Calculated properties

Fm-3m Rh(110) on P63/mmc BN(0001) by r2SCAN+rVV10 (remark: this method failed a lab check: work of separation) → interface separation energy 0.99 J/m^2